Calculated properties

Q: What does r2SCAN+rVV10 give for magnesium plutonium chloride (MgPuCl6) in C2/m, #12?
A: The μ_0M_s is 0.22 T.

Q: What does HSE06 give for potassium calcium cadmium antimonide (K2CaCdSb2) in P-4m2, #115?
A: The calculated band gap E_g is 1.33 eV.

Q: What does r2SCAN+U give for monoclinic LiV2P3O12?
A: The elastic modulus c11 is 120 GPa, the elastic modulus c12 is 51.1 GPa, the elastic modulus c13 is 27.8 GPa, the elastic modulus c22 is 190 GPa, the elastic modulus c23 is 47.9 GPa and the elastic modulus c33 is 144 GPa.

Q: What does r2SCAN give for CdCu2GeSe2S2 in Fmm2, #42?
A: The elastic shear modulus is 26.9 GPa, the modulus of elasticity is 71.6 GPa, the Poisson ratio (ν) is 0.33, the volumetric mass density is 5.19 g/cm^3, the B is 69.8 GPa and the A_U is 0.90.

Task: estimate the r2SCAN+rVV10 result for Sr2PaNpS6 in P21/c.
Answer: μ_0M_s 0.18 T

Task: estimate the r2SCAN result for zinc manganese gallium sulfide (ZnMnGa4S8) in P-4, #81.
Answer: volume 21.4 Å³ per atom

Q: What does r2SCAN+U shifted to the HSE06 gap give for CaFeP2O7 in P-1?
A: The lowest photon energy with direct absorption coefficient α_dir ≥ 1 μm⁻¹ is 5.09 eV, the calculated offset of the absorption onset above the band gap is 0.89 eV, the lowest photon energy with direct absorption coefficient α_dir ≥ 10 μm⁻¹ is 6.94 eV, the absorption coefficient at 589 nm from direct transitions is 0.00 per μm and the limiting efficiency of a 0.5-micrometre-thick solar cell based on the direct absorption spectrum is 0.0 %.

Task: estimate the r2SCAN + SOC result for AgMnI4O12 in P-1, #2.
Answer: orbital magnetic moment of manganese with spins along [0.55 1 −0.90] -0.024 μ_B

Q: What does r2SCAN give for the Sc-Hf-Co-Ru compound ScHfCoRu in F-43m, #216?
A: The distance between the nearest hafnium and cobalt atoms is 2.76 angstrom, the distance between the nearest scandium and cobalt atoms is 2.76 angstrom and the distance between the nearest scandium and ruthenium atoms is 2.76 angstrom.

Task: estimate the r2SCAN result for calcium technetium oxide (Ca3TcO6) in R-3, #148.
Answer: energy above hull (E_hull) 0.0 meV per atom, energy of cohesion 5.60 eV per atom and volumetric mass density 3.80 g/cm^3

Q: What does r2SCAN+D3(BJ) give for mercury gallium fluoride (HgGaF4) in P-1, #2?
A: The volume is 14.1 Å³ per atom.

Q: What does r2SCAN+U give for barium iron platinum oxide (Ba2FePtO6) in Fm-3m, #225?
A: The wavelength of the reflectance dip is 490 nm and the reflectivity at the bottom of the spectral dip is 17 %.